Simulation summary

At the DFT-LDA level, TaW2Co (Fm-3m) (remark: not the ground state) shows a net moment of 1.24 μB per formula unit.
At the DFT (r2SCAN) level, Ra2MgWO6 (Fm-3m) shows a total spin moment of 0.00 μB per formula unit.
At the r²SCAN+U level, copper(II) stannate (Ibca) shows a net magnetic moment per formula unit of 0.00 μB.
According to DFT (r2SCAN), IrPdSi (F-43m) has a total spin moment of 0.00 μB/formula unit.
According to r²SCAN+D3(BJ), Mg2EuCu9 (P63/mmc) (remark: other calculations of this phase find no net moment) has a net magnetic moment per formula unit of 7.15 μB.
At the hybrid DFT (HSE06) level, Cs2Pb2O3 (Cmcm) shows a magnetic moment per formula unit of 0.00 μB.
At the SCAN level, sodium manganese dioxide (P-1) shows a magnetic moment of 0.00 μB/formula unit.
According to r²SCAN+rVV10, Sr2PI2 (C2/m) has a total spin moment of 0.00 μB/formula unit.
At the r²SCAN+SOC level, LaNiCoSn2 (P4/nmm) (remark: another spin order may be lower) shows a total spin moment per formula unit of 0.99 μB.
At the DFT (r2SCAN) level, RbMgP (P4/nmm) shows a magnetic moment of 0.00 μB/formula unit.
At the DFT (r2SCAN) level, Ti2ReC (P4/mmm) shows a total spin moment of 0.00 μB per formula unit.
At the DFT (r2SCAN) level, TlCu3S2 (C2/m) shows a total spin moment of 0.00 μB per formula unit.
According to DFT (r2SCAN), Mo4N5 (P6_3mc) has a magnetic moment of 0.00 μB per formula unit.
According to DFT (r2SCAN), AlGe2AsO8 (Immm) has a total magnetic moment of 0.00 μB/formula unit.
According to r²SCAN+rVV10, Ba2La8Al2BiO3Te (Cmmm) has a net magnetic moment of 0.00 μB/formula unit.
At the r²SCAN+D3 level, Ba3N (P6_3/mcm) shows a total magnetic moment of 0.00 μB per formula unit.
At the DFT (PBE) level, Sn2SiO6 (P4_2/mnm) shows a net magnetic moment of 0.00 μB per formula unit.
According to DFT (r2SCAN), Ca2RuH6 (Fm-3m) has a magnetic moment of 0.00 μB per formula unit.
According to DFT-LDA, FeNi (R-3m) has a magnetic moment of 2.83 μB/formula unit.
According to DFT (r2SCAN), Cu2GaGe (P3m1) has a magnetic moment of 0.00 μB per formula unit.
According to DFT (r2SCAN), Rb3Ag2O4 (Cmcm) has a magnetic moment of 0.00 μB/formula unit.
At the DFT (r2SCAN) level, Ta5GeC4 (P-6m2) shows a magnetic moment of 0.00 μB per formula unit.
At the DFT (r2SCAN) level, BaOsF6 (R-3m) (remark: another spin order may be lower) shows a net moment of 2.0 μB per formula unit.
At the DFT (PBE) level, GdAu2Si2 (I4/mmm) shows a total spin moment of 0.00 μB/formula unit.